DFT results

r2SCAN+rVV10 run on KSnAsS5 [Pbam] finished: rms displacement along one axis at 0 K (K) = 0.076 Å, rms displacement along one axis at 0 K (Sn) = 0.042 Å, rms displacement along one axis at 0 K (As) = 0.048 Å, rms displacement along one axis at 0 K (S) = 0.059 Å